Q: What does r2SCAN give for TiTaNbMo3 in Cmm2?
A: The cell volume V is 196.8 Å³ and the number of formula units Z is 2.

Task: estimate the PBE result for Ag2I3 in R-3c.
Answer: cell volume V (hexagonal axes, Z = 6) 1018 Å³

Q: What does PBE give for NbVN2 in P-6m2?
A: The cell volume V is 39.22 Å³ and the number of formula units Z is 1.

Task: estimate the PBEsol result for Ir2Cd3 in P-3m1.
Answer: cell volume V (5 atoms) 94.36 Å³

Task: estimate the MACE-MPA-0 (machine-learned potential) result for Ba10CaLa in I4/mmm.
Answer: cell volume V 1381 Å³ and number of formula units Z 2

Q: What does MACE-MPA-0 (machine-learned potential) give for CaS2 in C2/c?
A: The cell volume V is 272.1 Å³, the number of atoms in the cell is 12 and the volume per atom is 22.68 Å³.

Task: estimate the PBEsol result for In2Ga3N3As2 in R3m.
Answer: cell volume V (hexagonal axes) 514.6 Å³ and number of formula units Z 3

Task: estimate the PBEsol result for iridium silicide (Ir2Si3) in #194.
Answer: cell volume V (Z = 2) 151.0 Å³

Q: What does r2SCAN give for Li2Mn2GeO5 in #44?
A: The cell volume V (20 atoms) is 228.0 Å³.

Q: What does r2SCAN+D4 give for TaTe2 in P-3m1?
A: The cell volume V (Z = 4) is 334.9 Å³.

Q: What does LDA give for ordered Ca2SnSe0.5S3.5 in #6?
A: The cell volume V (14 atoms) is 306.9 Å³ and the volume per atom is 21.92 Å³.

Task: estimate the PET-OMat-S (machine-learned potential) result for CoSe2 in C2/m.
Answer: cell volume V (18 atoms) 313.7 Å³ and volume per atom 17.43 Å³

Q: What does PBE give for LiTi2H5 in P3m1?
A: The cell volume V is 64.32 Å³ and the number of atoms in the cell is 8.

Q: What does r2SCAN give for HfPd2NiGe2 in P-4m2?
A: The cell volume V (Z = 1) is 96.55 Å³.

Q: What does LDA give for K2ZnSnSe4 in I-42m?
A: The cell volume V is 399.2 Å³ and the number of formula units Z is 2.

Task: estimate the r2SCAN result for PbHgSSe in #156.
Answer: cell volume V (4 atoms) 128.8 Å³ and volume per atom 32.21 Å³

Task: estimate the r2SCAN result for Be2Si2C3 in #119.
Answer: cell volume V 122.5 Å³ and number of formula units Z 2

Task: estimate the r2SCAN+rVV10 result for aluminum telluride (AlTe2) in #12.
Answer: cell volume V (Z = 4) 366.1 Å³

Q: What does SevenNet-0 (machine-learned potential) give for L10 AuCu?
A: The cell volume V (2 atoms) is 30.03 Å³ and the volume per atom is 15.01 Å³.

Task: estimate the r2SCAN result for intermetallic Cu3PdNi4 in #166.
Answer: cell volume V (hexagonal axes, 24 atoms) 275.1 Å³ and volume per atom 11.46 Å³

Q: What does PBEsol give for intermetallic Na2MgPb in #194?
A: The cell volume V is 229.0 Å³ and the number of formula units Z is 2.

Task: estimate the r2SCAN result for NaLiYScSeS3 in R3m.
Answer: cell volume V (hexagonal axes) 503.3 Å³ and number of atoms in the cell 24

Q: What does r2SCAN give for neptunium cobalt silicide (NpCoSi) in #62?
A: The cell volume V is 198.4 Å³ and the number of atoms in the cell is 12.

Task: estimate the LDA result for Al5PAs3Sb in R3m.
Answer: cell volume V (hexagonal axes) 695.0 Å³, number of formula units Z 3 and volume per atom 23.17 Å³

Q: What does PBE+U give for Eu2Pd5Ge4 in Cmce?
A: The cell volume V (44 atoms) is 893.2 Å³.

Task: estimate the MACE-MPA-0 (machine-learned potential) result for Pb3S2Se in #164.
Answer: cell volume V (Z = 2) 338.8 Å³ and volume per atom 28.23 Å³

Q: What does PBEsol give for Mo2PtC in P-3m1?
A: The cell volume V is 50.97 Å³, the number of formula units Z is 1 and the volume per atom is 12.74 Å³.

Task: estimate the r2SCAN+rVV10 result for HfZr2I6 in C2/m.
Answer: cell volume V (36 atoms) 1149 Å³

Task: estimate the BEEF-vdW result for intermetallic Zr2In in #194.
Answer: cell volume V (Z = 2) 136.1 Å³

Task: estimate the vdW-DF2 result for GdIn3 in Pm-3m.
Answer: cell volume V 114.4 Å³, number of atoms in the cell 4 and volume per atom 28.61 Å³

Task: estimate the PBEsol result for ordered Mg0.5Zn0.5O in #156.
Answer: cell volume V (4 atoms) 47.32 Å³

Q: What does LDA give for intermetallic MgPt6Al in #123?
A: The cell volume V (Z = 1) is 116.2 Å³ and the volume per atom is 14.52 Å³.